First-principles data

compound & space group & theory & result \\
\hline
inverse Heusler Fe2CoSi & F-43m & vdW-DF-cx & unit cell volume 170.9 Å³; number of formula units Z 4 \\
ordered ZnIn$_{0.5}$Al$_{1.5}$O$_4$ & R$\bar{3}$m, #166 & DFT (PBE) & unit cell volume (hexagonal axes, 42 atoms) 449.2 Å³; volume per atom 10.69 Å³ \\
UAu$_2$ & Cmmm, #65 & BEEF-vdW & unit cell volume 129.0 Å³; number of atoms in the cell 6; volume per atom 21.50 Å³ \\
C5H2S4 & P212121 & r2SCAN+rVV10 & unit cell volume 670.1 Å³; number of formula units Z 4 \\